Computed values

Formula & Space group & System & Method & Result & experiment \\
\hline
Cd(H$_2$PO$_3$)$_2$·H$_2$O & P$\bar{1}$, #2 & - & r2SCAN+rVV10 & ratio of bulk to shear moduli (K/G) 2.21; speed of sound (longitudinal) 4.45 km/s; transverse acoustic velocity 2.36 km/s; Debye-averaged speed of sound 2.64 km/s; θ$_D$ 364 K; minimum lattice thermal conductivity κ$_{min}$ 1.1 W/mK & - \\
beta-zirconium monosilicide & Cmcm, #63 & [100] axis strained by +2.25%, remaining dimensions unchanged & HSE06 & calculated bandgap energy 0.00 eV & unstrained ZrSi (phase not stated): band gap 0 eV (metallic, no gap) \\
9R-cesium nickel fluoride & - & - & r2SCAN+U & ratio of bulk to shear moduli (K/G) 1.94; speed of sound (longitudinal) 4.07 km/s; transverse acoustic velocity 2.25 km/s; Debye-averaged speed of sound 2.50 km/s; θ$_D$ 294 K; minimum lattice thermal conductivity κ$_{min}$ 0.74 W/mK & - \\
Rb$_3$Ag$_2$HgF$_9$ & P$\bar{3}$m1, #164 & - & r2SCAN & occupation n_2p per F atom 5.7; DOS-weighted average of E − E$_F$ over occupied F 2p states -3.65 eV & - \\